DFT results

compound; space group; theory; result; experimental value
Mn2RuPd3Pt6; P-3m1; r2SCAN; "largest atom-resolved magnetic moment 4.16 μ_B; magnetization 0.87 T; magnitude of the spin polarisation of the Fermi-level density of states 9 %; ferromagnetic stabilization energy relative to the lowest competing magnetic order 38 meV per magnetic atom"; -
VPt3; Pm-3m; PBE; "largest atom-resolved magnetic moment 1.45 μ_B; magnetization 0.25 T; magnitude of the spin polarisation of the Fermi-level density of states 75 %; ferromagnetic stabilization energy relative to the lowest competing magnetic order 39 meV per magnetic atom"; "saturation moment per atom 0.0253 μB (Cu3Au type, atomically ordered); VPt3 (phase not stated): ordered moment 1 μB (for V, 1.7 K, atomically ordered)"
Co₃Fe; Pm3̄m; r2SCAN; "largest atom-resolved magnetic moment 2.92 μ_B; magnetization 2.15 T; magnitude of the spin polarisation of the Fermi-level density of states 54 %; ferromagnetic stabilization energy relative to the lowest competing magnetic order 195 meV per magnetic atom"; -
KNaCoO3; P21; HSE06; "largest atom-resolved magnetic moment 2.99 μ_B; magnetization 0.00 T; ferromagnetic stabilization energy relative to the lowest competing magnetic order -188 meV per magnetic atom"; -
U2OsAl3; P63/mmc; r2SCAN; "largest atom-resolved magnetic moment 2.40 μ_B; magnetization 0.59 T; magnitude of the spin polarisation of the Fermi-level density of states 73 %; ferromagnetic stabilization energy relative to the lowest competing magnetic order 21 meV per magnetic atom"; -
namansilite (MnNaSi₂O₆); -; PBE; "largest atom-resolved magnetic moment 3.16 μ_B; magnetization 0.00 T; ferromagnetic stabilization energy relative to the lowest competing magnetic order -6 meV per magnetic atom"; -
Co₅Ti₃B₂; P4/mbm; r2SCAN; "largest atom-resolved magnetic moment 0.82 μ_B; magnitude of the spin polarisation of the Fermi-level density of states 82 %"; -
FeCoCa₂O₆; P2₁/c; r²SCAN+U; "largest atom-resolved magnetic moment 3.10 μ_B; magnetization 0.77 T; magnitude of the spin polarisation of the Fermi-level density of states 100 %; ferromagnetic stabilization energy relative to the lowest competing magnetic order 37 meV per magnetic atom"; -